DFT results

* SrTaO3 in Pnma: r²SCAN ρλ along the worst axis 15.0 ×10⁻¹⁶ Ω m²
* La3Zn3Ge2SbO14 in P321: r²SCAN electron effective mass for density of states calculations 0.47 mₑ, conduction band effective density of states N$_{c}$ at 300 K 8e+18 per cm³, energy of the next conduction band above the lowest one 1.29 eV, effective mass of a hole (m*$_{h}$) 5.7 mₑ, effective hole mass for density of states calculations 8.0 mₑ, 300 K effective density of valence-band states N$_{V}$ 5.7e+20 per cm³
* orthorhombic TlRa$_{2}$LaCu$_{2}$O$_{7}$ in Pmm2, orthorhombic: r²SCAN net magnetization 0.00 Bohr magnetons per atom
* rhombohedral GaSnBiTe in R3m, rhombohedral: r2SCAN+rVV10 area-normalized exfoliation energy 17.4 meV/Å², layer exfoliation energy (ΔE$_{exf}$) 70 meV per atom, E$_{exf}$ (lower-energy stacking) 17.8 meV/Å², vacuum level difference between the two sides of the monolayer 0.33 eV